ilmenite-type sodium niobate (R3̄, No. 148)
functional: HSE06+BSE
binding energy of the lowest direct exciton: 1.271 eV
energy of the lowest bright exciton: 4.551 eV
refractive index at 589 nm with excitons: 2.118

zinc tetracyanoborate (ZnB₂C₈N₈) (P3̄m1, No. 164)
functional: HSE06+BSE
binding energy of the lowest direct exciton: 2.541 eV
energy of the lowest bright exciton: 5.648 eV
refractive index at 589 nm with excitons: 1.633

Cl₆Rb₂S (Fm3̄m, No. 225), under uniaxial strain of +1% in the [111] direction, other dimensions fixed
functional: HSE06+BSE
binding energy of the lowest direct exciton: 1.066 eV
energy of the lowest bright exciton: 2.398 eV

sulfur dioxide (SO₂) (Aea2, No. 41), under uniaxial strain of +1.6% in the [100] direction, other dimensions fixed
functional: HSE06+BSE
binding energy of the lowest direct exciton: 4.185 eV
energy of the lowest bright exciton: 3.654 eV
onset of strong absorption (10 per μm): 3.622 eV

As₂LuNaO₇ (C2, No. 5)
functional: HSE06+BSE
remark: doubtful
binding energy of the lowest direct exciton: 0.935 eV
energy of the lowest bright exciton: 4.792 eV
refractive index at 589 nm with excitons: 1.824

chlorogermane (GeH₃Cl) (Cmc2₁, No. 36), under an applied pressure of 4.5 GPa
functional: G0W0+BSE
binding energy of the lowest direct exciton: 0.640 eV
energy of the lowest bright exciton: 6.902 eV
refractive index at 589 nm with excitons: 1.911

dolomite-type C₂MgO₆Sr
functional: HSE06+BSE
binding energy of the lowest direct exciton: 3.126 eV
energy of the lowest bright exciton: 6.415 eV
refractive index at 589 nm with excitons: 1.704

calcium indium iodide (CaInI₃) (R3m, No. 160)
functional: G0W0+BSE
binding energy of the lowest direct exciton: 0.668 eV
energy of the lowest bright exciton: 4.824 eV
refractive index at 589 nm with excitons: 2.047

magnesium zinc fluoride (MgZn₂F₆) (P3̄1m, No. 162), under an applied pressure of 12 GPa
functional: HSE06+BSE
binding energy of the lowest direct exciton: 1.573 eV
energy of the lowest bright exciton: 6.583 eV
refractive index at 589 nm with excitons: 1.532

Rn (P6₃/mmc, No. 194)
functional: HSE06+BSE
binding energy of the lowest direct exciton: 1.145 eV
energy of the lowest bright exciton: 4.926 eV
refractive index at 589 nm with excitons: 1.716

ScGa2AlN4 (P3m1), -4.5% biaxial strain in the (0001) plane, other dimensions held
functional: HSE06+BSE
binding energy of the lowest direct exciton: 0.376 eV
energy of the lowest bright exciton: 3.885 eV
refractive index at 589 nm with excitons: 2.395

cesium sodium gallium chloride (Cs₂NaGaCl₆) (Fm3̄m, No. 225)
functional: G0W0+BSE
binding energy of the lowest direct exciton: 1.155 eV
refractive index at 589 nm with excitons: 1.728

K2Hf2O5 (C2/m)
functional: HSE06+BSE
binding energy of the lowest direct exciton: 0.777 eV
energy of the lowest bright exciton: 4.394 eV
reflectance at 589 nm: 8.183 %
refractive index at 589 nm: 1.801

barium orthovanadate (Ba₃V₂O₈) (R3̄m, No. 166)
functional: HSE06+BSE
binding energy of the lowest direct exciton: 1.929 eV
energy of the lowest bright exciton: 4.065 eV
refractive index at 589 nm with excitons: 2.013

potassium sodium lanthanum fluoride (K₂NaLaF₆) (P4/mbm, No. 127)
functional: HSE06+BSE
remark: doubtful
binding energy of the lowest direct exciton: 2.309 eV
refractive index at 589 nm with excitons: 1.463

cubic MnZrF6 (Fm-3m), +0.5% biaxial strain in the (001) plane
functional: HSE06+BSE
binding energy of the lowest direct exciton: 1.852 eV
refractive index at 589 nm with excitons: 1.439